Crystal & Space group & Functional & Result \\
\hline
TlSmS$_{2}$ & R-3m, #166 & PBEsol, harmonic & highest phonon frequency calculated with PBEsol 273 cm⁻¹; PBEsol frequency of the most unstable phonon mode (negative, or 0 if no mode is unstable) 0 cm⁻¹; lowest optical phonon frequency at Γ (PBEsol, negative if imaginary) 45 cm⁻¹; constant-volume heat capacity at 298 K (PBEsol, harmonic approximation) 95.2 J/(mol K); PBEsol thallium phonon band center 43 cm⁻¹; Tl RMS thermal displacement per Cartesian direction at 298 K from PBEsol 0.150 Å \\
Cs$_{2}$AgLuCl$_{6}$ & Fm-3m, #225 & PBEsol, harmonic & highest phonon frequency calculated with PBEsol 297 cm⁻¹; PBEsol frequency of the most unstable phonon mode (negative, or 0 if no mode is unstable) 0 cm⁻¹; PBEsol frequency of the lowest zone-center optical mode (imaginary given as negative) 23 cm⁻¹; constant-volume heat capacity at 298 K (PBEsol, harmonic approximation) 242 J/(mol K); wavenumber of the octahedral tilting phonon calculated with the PBEsol functional (negative when imaginary) 23 cm⁻¹ \\
CsNaPdSb2 & Cmcm & harmonic phonons (PBEsol, with r2SCAN's Born charges) & highest phonon frequency calculated with PBEsol 237 cm⁻¹; PBEsol frequency of the most unstable phonon mode (negative, or 0 if no mode is unstable) 0 cm⁻¹; lowest optical phonon frequency at Γ (PBEsol, negative if imaginary) 36 cm⁻¹; constant-volume heat capacity at 298 K (PBEsol, harmonic approximation) 121.5 J/(mol K); PBEsol cesium phonon band center 58 cm⁻¹; Cs RMS thermal displacement per Cartesian direction at 298 K from PBEsol 0.151 Å \\